Hf26Co (I23) by r2SCAN meta-GGA → unit-cell volume 1180 Å³, number of atoms in the cell 54
K2CdSnS4 (I-42m) by HSE06 hybrid DFT → unit-cell volume 420.0 Å³, number of atoms in the cell 16, volume per atom 26.25 Å³
rocksalt VN (Fm-3m) by DFT-LDA → unit-cell volume 66.74 Å³, number of atoms in the cell 8
Sn3WO6 (tin tungsten oxide) (R3) by DFT (PBE) → unit-cell volume (hexagonal axes, 30 atoms) 547.8 Å³, volume per atom 18.26 Å³
Mg4Cd3O7 (magnesium cadmium oxide) (I4/mmm) by PET-OMAD-S (machine-learned potential) → unit-cell volume (28 atoms) 312.6 Å³
Ni6Zn2N (P4/mmm) by HSE06 hybrid DFT → unit-cell volume 96.04 Å³, number of formula units Z 1
Ti2Rh intermetallic (I4/mmm) by r2SCAN meta-GGA → unit-cell volume (6 atoms) 91.20 Å³
LuOCl (P4/nmm) by r2SCAN+rVV10 → unit-cell volume 94.80 Å³, number of atoms in the cell 6
MgMn6AlGa2As3 (P-6m2) by PET-OMat-S (machine-learned potential) → unit-cell volume (13 atoms) 186.5 Å³
C3H6N8O (P21/c) by r2SCAN+D3(BJ) → unit-cell volume (Z = 4) 672.4 Å³
GaAl2Sb3 (gallium aluminum antimonide) (P3m1) by SevenNet-0+D3(BJ) (machine-learned potential) → unit-cell volume 174.5 Å³, number of formula units Z 1, volume per atom 29.09 Å³
Na2RhO2F (P-3m1) by r2SCAN meta-GGA → unit-cell volume 66.45 Å³, number of atoms in the cell 6
SnSiGe4N8 (Pm) by HSE06 hybrid DFT → unit-cell volume 176.1 Å³, number of atoms in the cell 14
Eu3Zr(PO4)4 (Cm) by r2SCAN meta-GGA → unit-cell volume 592.8 Å³, number of atoms in the cell 48
U2NBiS2 (P-4m2) by r2SCAN meta-GGA → unit-cell volume 126.1 Å³, number of formula units Z 1
Cu2HgI4 (copper mercury iodide) (P-42m) by DFT-LDA → unit-cell volume 215.0 Å³, number of formula units Z 1